Computed values

| compound | symmetry | case | functional | remark | result |
|---|---|---|---|---|---|
| Co20Al3B6 | Fm-3m | neutral Co vacancy, site 32f at 0.38 0.38 0.38, Co-rich | r2SCAN meta-GGA | - | defect formation energy without geometry optimisation 1.77 eV; net moment change 0.9 Bohr magnetons |
| Pd5InSe | P4/mmm, No. 123 | neutral indium-site vacancy, In-rich conditions | r2SCAN meta-GGA | - | defect formation energy without geometry optimisation 2.95 eV |
| Hf2Ag | I4/mmm, No. 139 | neutral silver-site vacancy, Ag-rich conditions | r2SCAN meta-GGA | - | defect formation energy without geometry optimisation 1.66 eV; net moment change 0.0 Bohr magnetons |
| La3NiAlS7 | P63 | neutral Al vacancy, Al-rich | r2SCAN meta-GGA | - | defect formation energy without geometry optimisation 7.17 eV; net moment change 1 Bohr magnetons |
| pyrite-type MnTe2 | - | neutral tellurium-site vacancy, Te-rich conditions | r2SCAN+rVV10 | - | defect formation energy without geometry optimisation 1.86 eV; net moment change 0.0 Bohr magnetons |
| Ta2B | I4/mcm, No. 140 | neutral boron-site vacancy, B-rich conditions | r2SCAN meta-GGA | Another defect let the crystal relax to a form that is 9 meV per atom lower, so the crystal may be unstable, though in a metal so small a gain may come from the sampling of k-points | defect formation energy without geometry optimisation 3.67 eV; net moment change 0.0 Bohr magnetons |
| BaMn2O(PO4)2 | C2, No. 5 | neutral phosphorus-site vacancy, P-rich conditions | r2SCAN+U | - | defect formation energy without geometry optimisation 15.44 eV; net moment change -1 Bohr magnetons |
| Ti3SnC | Cmcm | neutral Sn vacancy, Sn-rich | r2SCAN meta-GGA | - | defect formation energy without geometry optimisation 3.35 eV; net moment change 0.0 Bohr magnetons |
| 3R-WSe2 | R3m | neutral Se vacancy, site 3a at 0 0 0.25, Se-rich | r2SCAN+rVV10 | - | defect formation energy without geometry optimisation 3.42 eV; net moment change 0.0 Bohr magnetons |
| ZnAl2S4 | Fd-3m, No. 227 | neutral sulfur-site vacancy, S-rich conditions | r2SCAN meta-GGA | - | defect formation energy without geometry optimisation 4.65 eV; net moment change 0.0 Bohr magnetons |
| Sc2FeSi2 | C2/m, No. 12 | neutral silicon-site vacancy, 4i, frac. coords. 0.36 0 0.43, μ_Si at the Si-rich limit | r2SCAN meta-GGA | - | defect formation energy without geometry optimisation 3.46 eV; net moment change 0.5 Bohr magnetons |
| Ba5Ga5Sn | P-6m2, No. 187 | neutral barium-site vacancy, 2i position, fractional coordinates 2/3, 1/3, 0.21, barium-rich environment | r2SCAN meta-GGA | - | defect formation energy without geometry optimisation 1.90 eV |